Computed values

1. Sr8Ga7 [P2_13, #198]: r²SCAN cell volume 1925 Å³, number of formula units Z 4